Simulation summary

Formula	Symmetry	Case	Method	Remark	Result	observed
MgIn2	Immm	-	DFT (r2SCAN)	-	shortest Mg–In distance 3.19 Å	-
KLiReF6	P-31c	-	DFT (r2SCAN)	-	theoretical smallest valence-to-conduction band separation at the same k-point 4.26 eV; theoretical energy gap including spin-orbit interaction 2.31 eV	-
Os3As2	P-3m1	+4.5% shear strain between [0001] and [11-20]	PET-OMat-S (machine-learned potential)	-	strain energy Es 6.804 meV/atom; tangential stress 3.075 GPa	-
ordered Sr0.5Ca1.5Si	Pmc2_1	hole-type charge carriers	r²SCAN+SOC	The undoped crystal's own electrons and holes change the coefficient by 10 μV/K or more up to 10¹⁸ per cm³ at 600 K and up to 10¹⁹ at 900 K, and the second set's often at heavier doping and lower temperature too. Those values, of which some even have their sign reversed, hang on the gap, and on giving electrons and holes the same relaxation time. r2SCAN usually makes a gap too narrow. HSE06 gives these bands a gap of 0.81 eV	Seebeck coefficient at 600 K and a carrier concentration of 1e+18 cm⁻³ 584 uV/K; Seebeck coefficient at 600 K and a carrier concentration of 1e+19 cm⁻³ 432 uV/K; Seebeck coefficient at 600 K and a carrier concentration of 1e+20 cm⁻³ 244 uV/K; Seebeck coefficient at 600 K and a carrier concentration of 1e+21 cm⁻³ 95 uV/K	-
Mg2NiAu	P4/mmm	-	DFT (r2SCAN)	-	shortest Mg–Au distance 2.74 Å; shortest Mg–Ni distance 2.74 Å	-
Ti0.367Hf0.633S3	P2_1/m	randomly substituted solid solution	r²SCAN+rVV10	-	atomic volume 19.8 Å3/atom	-
Li2MgBr4	Cmmm	point defect Va_Br, 4g position, fractional coordinates 0.26, 0, 0, growth environment where the defect forms most readily	r²SCAN with HSE06 band edges	-	formation energy (charge +1, Fermi level at VBM) -2.89 eV; formation energy (charge 0, Fermi level at VBM) 1.59 eV; formation energy (charge -1, Fermi level at VBM) 6.17 eV; formation energy (charge -2, Fermi level at VBM) 12.37 eV; formation energy (charge -3, Fermi level at VBM) 18.53 eV	-
Mg5ZnO6 (111) surface	C2/m	Mg2O2 termination above MgZnO2	DFT (r2SCAN)	-	outward relaxation of surface O atoms relative to the slab center 0.03 Å; outward relaxation of surface Mg atoms relative to the slab center -0.07 Å	-
Ca2Mg(NO3)6·12H2O	R-3	-	r²SCAN+SOC	-	spin-splitting energy ΔE (VB) 0.00 meV; α (VB spin splitting) 0.00 eV Å; conduction-band spin splitting Δc 0.00 meV; spin-splitting coefficient α for conduction electrons 0.00 eV Å	-
cubic BaTiO3	Pm-3m	-2.4% biaxial strain in the (001) plane, other dimensions held	hybrid DFT (HSE06)	-	theoretical band gap 3.26 eV	unstrained BaTiO3 (Pm-3m): band gap = 3.41 eV (thermal gap from high-temperature equilibrium conductivity (above 600 C), conductivity minimum vs PO2)
KTlBi2Te4	R-3m	-	r²SCAN+rVV10	-	net magnetization 0.00 μ_B/atom	-
MgBe2Se3	Cc	-	r²SCAN+SOC	-	r2SCAN-calculated gap including spin-orbit effects 3.06 eV	-